* magnesium zinc manganese oxide (Mg₉Zn₈Mn₈O₂₅) (I4/mmm): r2SCAN volume of the conventional unit cell 994.0 Å³, number of formula units Z 2
* Sc-Cr-Zn compound ScCr₂Zn (P4/nmm): r2SCAN unit-cell volume (48 atoms) 754.6 Å³, volume per atom 15.72 Å³
* CaSiPAs (I2₁2₁2₁): r2SCAN cell volume V 366.4 Å³, number of atoms in the cell 16, volume per atom 22.90 Å³
* ZrGe₂O₆ (P3̄1m): r2SCAN+rVV10 unit cell volume (Z = 1) 93.51 Å³
* HoNaGe₂Te₄ (Pm): r2SCAN+rVV10 cell volume V 235.8 Å³, number of atoms in the cell 8
* SiC (Cmmm): vdW-DF3-opt2 volume of the unit cell 116.5 Å³, number of formula units Z 4
* DyTaN2 (Pnma): r2SCAN volume of the conventional unit cell 200.0 Å³, number of formula units Z 4
* CdSnZn2Te4 (I-4): PET-MAD-S 1.6 (machine-learned potential) volume of the conventional unit cell (16 atoms) 543.9 Å³
* Nb-W-Al-Rh compound NbWAl₂Rh₂ (Imm2): HSE06 cell volume (Z = 2) 175.3 Å³
* CdHgZn2Se4 (P3m1): Stillinger-Weber (force field) cell volume (8 atoms) 201.4 Å³
* lithium beryllium aluminum nitride (LiBeAlN₂) (P2₁/c): r2SCAN cell volume V 181.6 Å³, number of formula units Z 4
* Pb2HfSnO6 (P4/mmm): MACE-MPA-0 (machine-learned potential) unit cell volume (Z = 1) 141.7 Å³